{"formula": "Ga₄SnS₇", "sg": "Pc", "case": "n-type carriers", "xc": "HSE06+SOC", "Seebeck coefficient at 600 K (doping 1e+18 per cm³) [μV/K]": -534, "Seebeck coefficient at 600 K (doping 1e+19 per cm³) [μV/K]": -339, "Seebeck coefficient at 600 K (doping 1e+20 per cm³) [μV/K]": -168, "Seebeck coefficient at 600 K (doping 1e+21 per cm³) [μV/K]": -66}
{"formula": "Ta₀.₅₁Si₀.₃₅Hf₀.₁₄O₂.₂₅ glass", "xc": "r2SCAN+rVV10", "remark": "a learned potential made the glass; the cells have voids", "harmonic heat capacity (100 K) [J/(g K)]": 0.144, "harmonic heat capacity (150 K) [J/(g K)]": 0.212, "harmonic heat capacity (200 K) [J/(g K)]": 0.267, "harmonic heat capacity (250 K) [J/(g K)]": 0.310, "harmonic heat capacity (300 K) [J/(g K)]": 0.344, "harmonic heat capacity (400 K) [J/(g K)]": 0.392}
{"formula": "Fd-3m ZrW2(100) on I41md NbP(001)", "xc": "r2SCAN+rVV10", "shortest distance across [Å]": 2.48}
{"formula": "DyPd₂Ga", "sg": "Pnma", "xc": "r²SCAN", "plasma frequency [eV]": 3.55, "rms Fermi velocity [×10⁵ m/s]": 4.03, "resistivity times mean free path [×10⁻¹⁶ Ω m²]": 17.1, "lowest plasma frequency [eV]": 2.94, "highest plasma frequency [eV]": 4.34, "resistivity times mean free path along best axis [×10⁻¹⁶ Ω m²]": 11.9}
{"formula": "In2TeSe2", "sg": "I41md", "case": "Se vacancy", "xc": "r2SCAN+rVV10 with HSE06 band edges", "zero phonon line (hole capture at charge -1) [eV]": 1.84, "relaxation energy (hole capture at charge -1) [eV]": 0.53, "mean phonon energy (hole capture at charge -1) [meV]": 13, "lower bound on the Huang Rhys factor (hole capture at charge -1)": 40.1, "classical barrier to nonradiative capture (hole capture at charge -1) [eV]": 0.83, "emission peak if radiative (hole capture at charge -1) [eV]": 1.32}
{"formula": "FrCaH3", "sg": "Pm-3m", "case": "at 300 K", "xc": "r²SCAN", "frequency below which heat is carried (50%) [cm-1]": 46, "frequency below which heat is carried (90%) [cm-1]": 163}
{"formula": "MgZnSe₂", "sg": "I4̄2d", "case": "Al on the Zn site (AlZn), defect formation energy minimized over growth conditions", "xc": "r2SCAN+rVV10 with HSE06 band edges", "formation energy with Fermi level in mid gap [eV]": -0.36}
{"formula": "ZrCuGa", "sg": "F4̄3m", "xc": "r2SCAN+rVV10", "density of states within about 0.2 eV of the Fermi level [states/eV per atom]": 0.070}